{"compound": "tetragonal Na4CrO5", "space_group": "I4", "method": "DFT (r2SCAN)", "electron effective mass [m₀]": 27.00}
{"compound": "orthorhombic Ge2TiSiO8", "space_group": "Pmmm", "method": "DFT (r2SCAN)", "electron effective mass [m₀]": 0.96}
{"compound": "K2Al2H2O3", "space_group": "C2/m", "method": "DFT (r2SCAN)", "electron effective mass [m₀]": 1.30}
{"compound": "K2As", "space_group": "R-3m", "method": "r²SCAN+rVV10", "electron effective mass [m₀]": 0.27}
{"compound": "orthorhombic CsSc2F7", "space_group": "Cmmm", "method": "DFT (r2SCAN)", "electron effective mass [m₀]": 2.53}
{"compound": "Ca4N2BrI", "space_group": "R-3m", "method": "r²SCAN+SOC", "electron effective mass [m₀]": 0.57}
{"compound": "triclinic PdPtSn2S8", "space_group": "P-1", "method": "rVV10", "remark": "doubtful: it relaxed to a cell whose proportions differ from the given one's by over 8%", "electron effective mass [m₀]": 0.60}
{"compound": "trigonal Ba3Co3(TeO6)(PO4)2", "space_group": "P321", "method": "r²SCAN+U", "electron effective mass [m₀]": 0.62}
{"compound": "monoclinic BiCuO2", "space_group": "P21/m", "method": "r²SCAN+rVV10", "electron effective mass [m₀]": 0.44}
{"compound": "tetragonal Cs3Sr2Cl7", "space_group": "I4/mmm", "method": "r²SCAN+rVV10", "electron effective mass [m₀]": 0.46}
{"compound": "CuAu-ordered CuGaS2", "space_group": "P-4m2", "method": "DFT-LDA", "electron effective mass [m₀]": 0.13, "expt.": "CuGaS2 (I-42d): electron mass = 0.13 m_e (phase-shift-difference)"}
{"compound": "triclinic YPSe2S2", "space_group": "P-1", "method": "r²SCAN+rVV10", "electron effective mass [m₀]": 1.00}
{"compound": "CuAuZnGeS4", "space_group": "I-4", "method": "DFT (r2SCAN)", "electron effective mass [m₀]": 0.13}
{"compound": "trigonal NaCdVCl6", "space_group": "P-31c", "method": "r²SCAN+U+rVV10", "electron effective mass [m₀]": 11.00}
{"compound": "SrMn3(PO4)3", "space_group": "Imma", "method": "r²SCAN+U", "electron effective mass [m₀]": 1.30}
{"compound": "rhombohedral FrIBr2", "space_group": "R-3m", "method": "r²SCAN+rVV10", "electron effective mass [m₀]": 0.79}
{"compound": "tetragonal barium diselenide", "space_group": "I41/amd", "method": "r²SCAN+rVV10", "electron effective mass [m₀]": 0.39}
{"compound": "BaY2F8", "space_group": "I-42m", "method": "DFT (r2SCAN)", "electron effective mass [m₀]": 0.57}
{"compound": "rhombohedral Na3LiU3S8", "space_group": "R-3m", "method": "DFT (r2SCAN)", "electron effective mass [m₀]": 5.30}
{"compound": "triclinic C10H13N2O7Re", "space_group": "P-1", "method": "r²SCAN+rVV10", "electron effective mass [m₀]": 13.00}
{"compound": "BaSr2Mn2Si4O14", "space_group": "C2", "method": "r²SCAN+U", "electron effective mass [m₀]": 6.50}
{"compound": "tetragonal silicon disulfide", "space_group": "I4/mcm", "system": "in the SiSe2 lattice", "method": "rev-vdW-DF2", "electron effective mass [m₀]": 0.67}
{"compound": "monoclinic ordered CsNaPSe3", "space_group": "C2/m", "method": "r²SCAN+rVV10", "electron effective mass [m₀]": 0.53}
{"compound": "orthorhombic aluminum titanate", "space_group": "Pnnm", "method": "DFT (PBEsol)", "electron effective mass [m₀]": 2.02}
{"compound": "monoclinic CdAu2F8", "space_group": "C2/m", "method": "r²SCAN+rVV10+SOC", "remark": "doubtful", "electron effective mass [m₀]": 1.49}
{"compound": "In2Ga3P5", "space_group": "Cm", "system": "-2.4% uniaxial strain along [010]", "method": "DFT (PBEsol)", "electron effective mass [m₀]": 0.09}
{"compound": "rhombohedral K3Nd3PaS8", "space_group": "R-3m", "method": "r²SCAN+rVV10", "electron effective mass [m₀]": 0.84}
{"compound": "orthorhombic Ba4AsCl5", "space_group": "Immm", "method": "optB86b-vdW", "electron effective mass [m₀]": 0.49}
{"compound": "triclinic CaBi6V4O20", "space_group": "P-1", "method": "DFT (r2SCAN)", "electron effective mass [m₀]": 3.40}
{"compound": "tetragonal ordered Ba0.8Ca0.2TiO3", "space_group": "P4/mmm", "method": "DFT (r2SCAN)", "electron effective mass [m₀]": 0.75}
{"compound": "monoclinic Cd2Fe3O8", "space_group": "C2", "method": "r²SCAN+U", "electron effective mass [m₀]": 2.30}
{"compound": "monoclinic YSc2In3N6", "space_group": "Cm", "method": "DFT (r2SCAN)", "electron effective mass [m₀]": 0.18}